BaAu2SiTe3Se (space group P1) by hybrid DFT (HSE06) -> lowest q = 0 optical phonon frequency ν_opt (minus sign if imaginary) 22.62 cm⁻¹